Computed values

r²SCAN gives Sr₂AgAu₄Zn₃ in P-4m2 a calculated band gap with spin-orbit coupling of 0.00 eV. HSE06 predicts that a randomly mixed alloy of PbZrₓHf₁₋ₓO₃ (x = 0.5) in Pbam has a calculated band gap with spin-orbit coupling of 3.53 eV and a calculated gap bowing of 0.00 eV. r²SCAN+rVV10 predicts that La₈Sb₅Se in I-4 has a calculated band gap with spin-orbit coupling of 0.00 eV. r²SCAN+U gives BiFe₂OsO₈ in Cmmm a calculated band gap with spin-orbit coupling of 0.00 eV. r²SCAN predicts that Ca4Ag3Au in P4/mmm has a calculated band gap with spin-orbit coupling of 0.00 eV. As measured, AgSbTe2 (rocksalt, Fm-3m) has a band gap of 0.01 eV. r²SCAN+rVV10 gives AgSbTe₂ in R-3m a calculated band gap with spin-orbit coupling of 0.00 eV. HSE06 predicts that a random alloy of Ag0.633Cu0.367AlO2 in R-3m has a calculated band gap with spin-orbit coupling of 2.91 eV. r²SCAN predicts that Ir6ZnAl5 in Cmmm has a calculated band gap with spin-orbit coupling of 0.00 eV. r²SCAN gives Na2Cr2PaS6 in C2/m a calculated band gap with spin-orbit coupling of 0.00 eV. r²SCAN gives MoRuRhPt in Pmmm a calculated band gap with spin-orbit coupling of 0.00 eV. r²SCAN predicts that Sr₂Pd₄AuGe₃ in P-4m2 has a calculated band gap with spin-orbit coupling of 0.00 eV. HSE06 gives Ca₂RuAuN in P4/mmm a calculated band gap with spin-orbit coupling of 0.00 eV. r²SCAN+U gives BiMnRhO₆ in P4₂nm a calculated band gap with spin-orbit coupling of 0.00 eV. HSE06 gives CaPd3Te in P21/m a calculated band gap with spin-orbit coupling of 0.00 eV. HSE06 predicts that a randomly mixed alloy of AgAlₓSc₁₋ₓO₂ (x = 0.733) in R-3m has a calculated band gap with spin-orbit coupling of 2.92 eV. r²SCAN predicts that KAu₄In₂ in I4/mcm has a calculated band gap with spin-orbit coupling of 0.00 eV.